{"formula": "HfZr3P4", "sg": "Pm-3m", "xc": "r2SCAN meta-GGA", "interband ε2 (0.5 eV)": 32, "interband ε2 (0.75 eV)": 16, "interband ε2 (1 eV)": 12, "interband ε2 (1.25 eV)": 9.9, "interband ε2 (1.5 eV)": 7.3, "interband ε2 (2 eV)": 6.4}
{"formula": "Ag4AlSn", "sg": "P4/mmm, tetragonal", "xc": "r2SCAN meta-GGA", "interband ε2 (0.5 eV)": 101, "interband ε2 (0.75 eV)": 58, "interband ε2 (1 eV)": 46, "interband ε2 (1.25 eV)": 46, "interband ε2 (1.5 eV)": 37, "interband ε2 (2 eV)": 22}
{"formula": "Rb4AgZn3F12", "sg": "Im-3m, cubic", "xc": "r2SCAN meta-GGA", "interband ε2 (3 eV)": 0.11, "interband ε2 (5 eV)": 0.03}
{"formula": "Ir2AuBe3", "sg": "P4/mmm", "xc": "r2SCAN meta-GGA", "interband ε2 (3 eV)": 13, "interband ε2 (5 eV)": 7.4}